formula  theory  conventional cell volume [Å³]  number of atoms in the cell
D03 triiron silicide  PBEsol  169.0  16